Cu2MgSnS4 (space group I-42m), element: Cu, temperature: 800, vacancies: 2
functional: PET-MAD, by classical dynamics
remark: an upper limit
log10 of the Cu tracer diffusion coefficient (or its upper bound) at 800 K with 2% Cu vacancies, from MD with a universal interatomic potential: -8.07 cm²/s
log σ_ion (or upper bound) for Cu from uMLIP MD at T = 800 K and 2% Cu-site vacancy concentration: -3.64 S/cm